First-principles data

r²SCAN predicts that monoclinic B5CdK3O10 [#14] has a Bader partial charge averaged over K sites of 0.87 e, a Bader partial charge averaged over Cd sites of 1.34 e, a Bader partial charge averaged over B sites of 2.41 e and a Bader partial charge averaged over O sites of -1.60 e.
r²SCAN predicts that LaYRhPd [F-43m] has a Bader partial charge averaged over La sites of 1.35 e, a Bader partial charge averaged over Y sites of 1.63 e, a Bader partial charge averaged over Rh sites of -1.62 e and a Bader partial charge averaged over Pd sites of -1.36 e.
r²SCAN+rVV10 predicts that orthorhombic Bi2SrZn [#62] has a Bader partial charge averaged over Sr sites of 1.38 e, a Bader partial charge averaged over Zn sites of 0.17 e and a Bader partial charge averaged over Bi sites of -0.77 e.
r²SCAN predicts that HoGa3 [R-3m] has a Bader partial charge averaged over Ho sites of 1.40 e and a Bader partial charge averaged over Ga sites of -0.47 e.
r²SCAN gives Pd3Au2Zn [Cmmm] a Bader partial charge averaged over Pd sites of -0.08 e, a Bader partial charge averaged over Au sites of -0.16 e and a Bader partial charge averaged over Zn sites of 0.57 e.
r²SCAN+U gives trigonal AtBiNiO6 [#163] a Bader partial charge averaged over Bi sites of 2.13 e, a Bader partial charge averaged over Ni sites of 1.38 e, a Bader partial charge averaged over At sites of 3.25 e and a Bader partial charge averaged over O sites of -1.13 e.
r²SCAN gives orthorhombic Al3HfIr2NiSc2 [#38] a Bader partial charge averaged over Sc sites of 1.60 e, a Bader partial charge averaged over Hf sites of 1.68 e, a Bader partial charge averaged over Ni sites of -3.12 e, a Bader partial charge averaged over Ir sites of -2.97 e and a Bader partial charge averaged over Al sites of 1.39 e.
r²SCAN predicts that monoclinic MoPt3W [#12] has a Bader partial charge averaged over W sites of 1.04 e, a Bader partial charge averaged over Mo sites of 0.87 e and a Bader partial charge averaged over Pt sites of -0.64 e.
r²SCAN+U predicts that BaCaTiF7 [P21/c] has a Bader partial charge averaged over Ba sites of 1.76 e, a Bader partial charge averaged over Ca sites of 1.69 e, a Bader partial charge averaged over Ti sites of 2.19 e and a Bader partial charge averaged over F sites of -0.81 e.
r²SCAN gives orthorhombic Cl5LiNa2Zn [#36] a Bader partial charge averaged over Na sites of 0.90 e, a Bader partial charge averaged over Li sites of 0.91 e, a Bader partial charge averaged over Zn sites of 1.17 e and a Bader partial charge averaged over Cl sites of -0.78 e.
r²SCAN predicts that Y2TaPt4Ga3 [P-4m2] has a Bader partial charge averaged over Y sites of 1.82 e, a Bader partial charge averaged over Ta sites of 1.33 e, a Bader partial charge averaged over Pt sites of -1.48 e and a Bader partial charge averaged over Ga sites of 0.32 e.
r²SCAN+U gives monoclinic K2N4NiO12 [#9] a Bader partial charge averaged over K sites of 0.91 e, a Bader partial charge averaged over Ni sites of 1.40 e, a Bader partial charge averaged over N sites of 0.90 e and a Bader partial charge averaged over O sites of -0.57 e.
r²SCAN predicts that rhombohedral Se2SnTi [#166] has a Bader partial charge averaged over Ti sites of 1.64 e, a Bader partial charge averaged over Sn sites of 0.34 e and a Bader partial charge averaged over Se sites of -0.99 e.
r²SCAN gives triclinic Ir5Ni2Ru2 [#2] a Bader partial charge averaged over Ni sites of 0.25 e, a Bader partial charge averaged over Ru sites of 0.23 e and a Bader partial charge averaged over Ir sites of -0.19 e.
r²SCAN predicts that tetragonal AlCa2Ni3Si4 [#115] has a Bader partial charge averaged over Ca sites of 1.36 e, a Bader partial charge averaged over Ni sites of -0.77 e, a Bader partial charge averaged over Al sites of 1.84 e and a Bader partial charge averaged over Si sites of -0.56 e.
r²SCAN predicts that Ag3Bi2SnSe6 [C2/m] has a Bader partial charge averaged over Ag sites of 0.40 e, a Bader partial charge averaged over Bi sites of 1.10 e, a Bader partial charge averaged over Sn sites of 1.04 e and a Bader partial charge averaged over Se sites of -0.74 e.
r²SCAN gives Cr5As4 [I4/m] a Bader partial charge averaged over Cr sites of 0.77 e and a Bader partial charge averaged over As sites of -0.97 e.
r²SCAN+U gives inverse spinel CuFe2O4 [Imma] a Bader partial charge averaged over Cu sites of 1.23 e, a Bader partial charge averaged over Fe sites of 1.88 e and a Bader partial charge averaged over O sites of -1.25 e.
r²SCAN predicts that monoclinic Cu2Si [#12] has a Bader partial charge averaged over Cu sites of -0.03 e and a Bader partial charge averaged over Si sites of 0.06 e.
r²SCAN gives tetragonal Sc5Zn4Zr [#123] a Bader partial charge averaged over Sc sites of 1.37 e, a Bader partial charge averaged over Zr sites of -0.96 e and a Bader partial charge averaged over Zn sites of -1.47 e.
r²SCAN+U predicts that monoclinic Cr3Fe2MgO8 [#8] has a Bader partial charge averaged over Mg sites of 1.75 e, a Bader partial charge averaged over Fe sites of 1.68 e, a Bader partial charge averaged over Cr sites of 1.85 e and a Bader partial charge averaged over O sites of -1.33 e.
r²SCAN+rVV10 predicts that monoclinic Se6Sn2Ta [#12] has a Bader partial charge averaged over Sn sites of 1.30 e, a Bader partial charge averaged over Ta sites of 1.90 e and a Bader partial charge averaged over Se sites of -0.75 e.
r²SCAN+rVV10 predicts that rhombohedral I5InK4 [#166] has a Bader partial charge averaged over K sites of 0.83 e, a Bader partial charge averaged over In sites of 0.64 e and a Bader partial charge averaged over I sites of -0.79 e.
r²SCAN+rVV10 gives triclinic C20H20N6NiO10 [#2] a Bader partial charge averaged over Ni sites of 1.34 e, a Bader partial charge averaged over C sites of 0.38 e, a Bader partial charge averaged over O sites of -0.95 e, a Bader partial charge averaged over N sites of -0.76 e and a Bader partial charge averaged over H sites of 0.26 e.